Calculated properties

| compound | space group | theory | result |
|---|---|---|---|
| alpha-strontium hafnium selenide | - | r2SCAN+rVV10 | hole effective mass along the b axis 0.39 m0; hole effective mass along c 0.53 m0; m_h* (∥ a) 0.59 m0 |
| Cs2Au2TiTe4 | C222, no. 21 | r2SCAN+rVV10 | m_h* (∥ a) 0.35 m0; hole effective mass along c 0.38 m0; hole effective mass along the b axis 25 m0 |
| Ba6TeSe5 | C2/m, no. 12 | r2SCAN+rVV10 | effective mass of holes in a direction inclined at 9° to [10−1] 0.81 m0; hole effective mass along the b axis 0.87 m0; effective mass of holes in a direction inclined at 9° to [101] 0.88 m0 |
| C10H8CdCl2N2 | Pban | r2SCAN+rVV10 | hole effective mass along c 0.92 m0; m_h* (∥ a) 12 m0; hole effective mass along the b axis 19 m0 |
| CsRbHgF6 | P3m1, no. 156 | DFT-r2SCAN | m* of holes parallel to the (001) plane 16 m0 |
| CaLaGa3O7 | P21 | DFT-r2SCAN | hole effective mass along the b axis 2.9 m0; hole effective mass m_h* at 14° from [001] 3.7 m0; valence-band hole effective mass at an angle of 14° to the reciprocal axis a* 6.5 m0 |
| Lu2ZnS4 | Pnma, no. 62 | DFT-r2SCAN | m_h* (∥ a) 0.52 m0; hole effective mass along the b axis 0.82 m0; hole effective mass along c 1.1 m0 |
| C15H16O2S | P-1, no. 2 | r2SCAN+rVV10 | hole effective mass m_h* at 17° from [100] 9.7 m0; effective mass of holes at 17° to the ac-plane normal 22 m0 |